DFT results

hybrid DFT (HSE06) gives Cu6TaVTe8 (P-4m2, no. 115) a volume of 26.9 Å³ per atom.
DFT (r2SCAN) gives YbCuSb2 (P4/nmm, no. 129) a shortest Cu–Sb bond length of 2.62 angstrom, a shortest Sb–Sb bond length of 3.06 angstrom and a shortest Yb–Sb bond length of 3.19 angstrom.
PET-OMat-S (machine-learned potential) predicts that MoNiAs (P-62m, no. 189) has a formation enthalpy of -0.18 eV per atom.
DFT (r2SCAN) gives MgPuF6 (Fm-3m, no. 225) a net magnetic moment μ of 0.50 μB/atom.
r2SCAN+rVV10 gives ordered Sr0.5Ca0.5IBr (C2/m, no. 12) a χ (monolayer) of 2.47 eV, a layer thickness between outermost atomic planes of 3.70 angstrom, a basal spacing of the crystal of 6.71 angstrom and a shortest distance between atoms in adjacent layers of 4.12 angstrom.
hybrid DFT (HSE06) gives Ag8OF6 (R-3) a calculated minimum direct band gap of 0.85 eV, a calculated E_gap with SO coupling of 0.70 eV and a calculated E_g^dir (with SOC) of 0.78 eV.
r2SCAN+rVV10 gives the (11-20) surface of HgBe3I6 (R-3) a surface energy σ of 0.19 J m⁻².
DFT (r2SCAN) gives Hf3FeCo8 (R3m, no. 160) a net magnetic moment μ of 1.07 μB/atom.
G0W0 from r2SCAN predicts that GaSiTe (R-3m, no. 166) (start: r²SCAN) has a lowest direct r2SCAN+G0W0 bandgap of 1.91 eV and an energy difference between the lowest direct and fundamental quasiparticle gaps (G₀W₀, r²SCAN starting point) of 0.45 eV.
DFT (r2SCAN) predicts that the La5Ru19P12(11-20) surface (P-62m, no. 189) (terminated by 2 P, with 2 Ru beneath) has an electron work function of 4.92 eV.
DFT (r2SCAN) gives the NbCo5(100) surface (Cmmm, no. 65) (3.6 Å thick film) an electron work function of 4.24 eV.
vdW-DF2 gives Mg at the In position (next to 9 In) in CoIn8 (P31m, no. 157) (1 in every 24 substituted) (remark: doubtful: it includes the strain energy of another functional's geometry) a ΔE_sub of -0.32 eV.
r2SCAN, without spin-orbit coupling, over all directions gives ZnHfN2 (P3m1, no. 156) an effective mass of electrons of 1.04 m_e.
r2SCANh predicts that Cu2Mn3Te4 (I-42m, no. 121) has a formation enthalpy of -0.49 eV per atom.
r2SCAN+rVV10 gives Sr3AlSb3 (Cmce) a volume of 34.1 Å³ per atom.
r2SCAN+rVV10 predicts that C12H15N5O3 (P-1, no. 2) has an avg. Bader vol. (C) of 8.1 Å^3, an avg. Bader vol. (H) of 5.9 Å^3, an avg. Bader vol. (O) of 16.8 Å^3 and an avg. Bader vol. (N) of 14.1 Å^3.
DFT (r2SCAN) predicts that Na2CuCoSe2 (Pmma, no. 51) has a theoretical density of 4.88 g/cm3, a decomposition energy (negative if stable) of 133 meV atom⁻¹, an atomization energy per atom of 3.26 eV per atom and a total DOS at the Fermi energy of 0.09 per eV per atom.
DFT (r2SCAN) gives Rh3Pt (Pm-3m, no. 221) a N(E_F) including spin-orbit coupling of 1.44 per eV per atom and an E_coh (SOC) of 5.25 eV per atom.
r2SCAN with HSE06 band edges predicts that O on S's site in Bi3In4S10 (P-1) (site 2i at 0.38 0.38 0.48) (remark: further charges may be stable) has a no. of unpaired electrons for defect charge +1 of 1, a no. of unpaired electrons for defect charge 0 of 0.00 and a no. of unpaired electrons for defect charge -2 of 0.00.
r2SCAN+rVV10 predicts that amorphous C49N28Si23 at 2.348 g/cm³ (remark: a learned potential made the glass) has a Young's modulus E of 188.864 GPa, an average CN of 3.140, an average distance between bonded atoms of 1.634 angstrom, an energy of formation of -0.053 eV per atom and a pressure (−Tr(σ)/3) of -4.439 GPa.
HSE06+SOC predicts that electrons in AgAlP2Se6 (C2) has a max. power factor/τ (T = 300 K) of 13 ×10¹⁰ W/(m K² s), a max. power factor/τ (T = 600 K) of 26 ×10¹⁰ W/(m K² s) and a max. power factor/τ (T = 900 K) of 34 ×10¹⁰ W/(m K² s).
dielectric-dependent PBE0 predicts that the a-CaZrO3/4H-SiC insulator-semiconductor interface (remark: a learned potential made the glass) has a calculated E_g (insulator) of 5.85 eV.
DFT (r2SCAN) gives the LiScO2(100) surface (I41/amd, no. 141) a surface energy σ of 1.05 J m⁻².
DFT (r2SCAN) gives Rb2NaPbF6 (I4/m) an energy above the convex hull of 41 meV atom⁻¹, an atomization energy per atom of 3.77 eV per atom, a theoretical density of 4.83 g/cm3 and a spin-orbit-corrected formation energy per atom of -2.671 eV per atom.